First-principles data

formula, space group, functional, remark, result
ScMnRuSi2, I-4m2, r²SCAN, -, total magnetic moment 2.85 μB/formula unit
zinc-blende silicon carbide, -, r2SCAN+rVV10, -, magnetic moment per formula unit 0.00 μB
magnesium metasilicate ilmenite, -, r²SCAN, -, magnetic moment 0.00 μB/formula unit
IrCu, Pm-3m, HSEsol, another spin order may be lower, net moment per formula unit 1.14 μB
ZrTiI₅Br, "Cm, no. 8", DFT-LDA, "doubtful: the k-mesh, or the interpolation on it, may be too coarse; another spin order may be lower", magnetic moment 0.76 μB per formula unit
lanthanum oxyiodide, "P4/nmm, no. 129", r2SCAN+D3, -, total spin moment 0.00 μB per formula unit
Pb3RuFe2O9, P4/mmm, PBEsol+SOC, another spin order may be lower, magnetic moment per formula unit 7.10 μB
SmRu₂CP, "Cmcm, no. 63", r²SCAN, 4f moments left out, magnetic moment per formula unit 0.00 μB
gadolinium hafnium oxide (Gd₄Hf₃O₁₂), "P1̄, no. 2", r²SCAN, -, net magnetic moment 0.00 μB per formula unit
Co-Zn-Pb compound Co₄ZnPb, "P6̄m2, no. 187", GGA-PBEsol, another spin order may be lower, total magnetic moment 5.28 μB/formula unit
K-Ir-Cu-Sn compound K₄IrCuSn₉, "I4mm, no. 107", r2SCAN+rVV10, -, net magnetic moment 0.00 μB per formula unit
cesium tin bromide (Cs₃Sn₂Br₉), "P3m1, no. 156", r2SCAN+rVV10, -, magnetic moment 0.00 μB per formula unit
SrCaMnN3, Cc, r²SCAN, -, net moment per formula unit 0.00 μB
Y-Gd-Al compound YGdAl₄, "F4̄3m, no. 216", r²SCAN, -, magnetic moment 7.86 μB/formula unit
sodium nickel tantalum oxide (Na₃Ni₂TaO₆), "C2/m, no. 12", r2SCAN+U+rVV10, the magnetic order is undecided, total magnetic moment 4.00 μB per formula unit
ScNbO4, C2/m, GGA-PBEsol, -, total magnetic moment 0.00 μB per formula unit